| Crystal | Symmetry | System | Functional | Remark | Result |
|---|---|---|---|---|---|
| Pm-3m Ca3PN(110) on Pnma Ca3AsN(100) | - | - | r2SCAN+rVV10 with HSE06 band edges | - | valence band offset ΔEv (positive if lower in Ca3AsN) -0.152 eV; conduction band offset ΔEc (positive if lower in Ca3AsN) -0.165 eV |
| AlPt7 | Fm-3m | +3% uniaxial deformation along [111] | EAM (force field) | - | V/N 15.2 A^3/atom |
| In2Sr | I4_1/amd | - | PET-MAD-S 1.6 (machine-learned potential) | - | V/N 32.1 A^3/atom |
| ordered Hf2NiSb0.5As0.5 | Pm | - | DFT-r2SCAN | - | first-neighbor distance r(Ni–As) 2.43 Å; first-neighbor distance r(Ni–Sb) 2.52 Å; first-neighbor distance r(Hf–Ni) 2.58 Å |
| ZnCaO2 | Pnma | - | rigid-ion Morse (force field) | - | θD^el 534.3 K |
| ZrTaS4 | P2/m | - | r2SCAN+rVV10 | - | computed bandgap in the monolayer limit 0.00 eV |
| SrSnTa2O7 | I-4m2 | - | r2SCAN shifted to the HSE06 gap | - | long-wavelength index of refraction 2.17; electronic part of the relative permittivity (εel) 4.73; real refractive index (589 nm) 2.27; birefringence in the long-wavelength limit 0.055; birefringence (λ = 589 nm) 0.058; direct optical absorption onset E_onset at 1 μm⁻¹ 3.37 eV |
| Cu4Co2Ni5 | Cm | - | DFT-PBEsol | - | magnetic moment 0.53 μB per atom |
| PbTiScN | P-3m1 | P-3m1 chemical order, 0% hetero-pairs | r2SCAN+SOC | - | V/N 16.2 A^3/atom |
| Sr4TeS3 | R-3m | - | r2SCAN+rVV10 | - | E above hull 31 meV per atom; cohesive energy of the solid 4.78 eV per atom; ρ_calc 4.05 g/cc; ΔEf with SOC -2.344 eV per atom |
| La3IrAu | Cmcm | (100) surface, 8.3 Å film | DFT-HSE06 | - | computed VBM–CBM gap 0.00 eV |
| ordered Hg0.75Zn0.25Te | I-42m | temperature: 300 | DFT-HSE06 | - | relative contribution of four-phonon processes to the scattering of heat-carrying modes at room temperature, from the Boltzmann transport equation with HSE06 29.1 %; phonon mean free path at 50% cumulative lattice thermal conductivity at room temperature (BTE, HSE06) 61.8 nm |
| SnY3Mg2 | P-3m1 | (0001) biaxial strain, ε = -2.4% | DFT-r2SCAN | - | strain perpendicular to the (0001) plane 0.779 % |
| Ti2Mg2CaO7 | Cmc2_1 | - | DFT-r2SCAN | - | Psp 27.2 μC/cm2; upper-bound estimate of the polarization reversal barrier Eb 63.0 meV per atom; upper limit on the depth of the polar energy well 63.0 meV per atom; intrinsic coercive field Ec (upper bound) 56.3 MV/cm; E_nonpolar − E_polar 63.0 meV per atom |
| V4Cr | R-3m | - | DFT-PBEsol | without LO-TO splitting | highest phonon wavenumber at q = 0 (without LO–TO splitting) 280 1/cm |
| Ni2Fe3 | Immm | - | DFT-r2SCAN | - | principal EFG component Vzz at the Ni site -2.96 ×10²¹ V/m²; EFG asymmetry parameter η at the Ni site 0.58; Ni quadrupolar coupling magnitude 11.6 MHz; highest zero-field quadrupole resonance frequency of the Ni nuclei 6.10 MHz |
| Ca2AuO2Cl | R-3m | - | DFT (LDA) | - | formation energy per atom -2.40 eV per atom |
| WCa3O6 | R3 | temperature: 300 | r2SCAN+U | - | largest principal value of the r2SCAN+U BTE lattice thermal conductivity tensor at room temperature 5.16 W m⁻¹ K⁻¹; average lattice thermal conductivity of the isotopically pure crystal at room temperature (BTE, r2SCAN+U) 4.79 W m⁻¹ K⁻¹; four-phonon contribution to the total scattering rate of heat-carrying phonons at room temperature (BTE, r2SCAN+U) 3.8 %; thermal-conductivity-weighted median phonon mean free path Λ50 at room temperature (Boltzmann transport, r2SCAN with Hubbard U) 46.4 nm; κL along a at room temperature (BTE, r2SCAN+U) 5.16 W m⁻¹ K⁻¹; lattice contribution to the thermal conductivity along b at room temperature (Peierls–Boltzmann equation, r2SCAN with a Hubbard U correction) 5.16 W m⁻¹ K⁻¹ |
| Au3V | I4/mmm | - | DFT-PBEsol | not the ground state; without LO-TO splitting | highest phonon wavenumber at q = 0 (without LO–TO splitting) 188 1/cm |
| a-O-Nb (28.6 at.% Nb, balance O) | - | O_i defect, mean of the individual site values | DFT-HSE06 | this method failed its lab check; a learned potential made the glass | (0/2-) thermodynamic transition level above the valence band edge 2.02 eV; (0/2-) thermodynamic transition level below the conduction band edge 2.29 eV |
| Sn7GeAs8Se8 | P2 | at 2 GPa | r2SCAN+D3(BJ) | - | lowest Γ-point phonon frequency excluding acoustic modes (imaginary reported as negative) 25.76 1/cm |
| MgCaB14 | Imma | - | r2SCAN shifted to the HSE06 gap | - | computed excess of the optical onset over the energy gap 0.96 eV; direct optical absorption onset E_onset at 10 μm⁻¹ 3.18 eV; direct absorption coefficient at 589 nm 0.00 per μm; ideal solar cell efficiency for a 0.5 μm thick absorber with direct absorption only 8.3 % |
| CuCo7 | Imm2 | - | PBEsol+DMFT | - | maximum long-time d-shell magnetic moment in the paramagnetic phase 0.822 μ_B; largest unscreened (instantaneous) d-shell local moment 1.610 μ_B; quasiparticle mass renormalisation 2.093 |
| FeIr4Zn | P4/mmm | - | DFT-PBEsol | not the ground state | V/N 13.5 A^3/atom |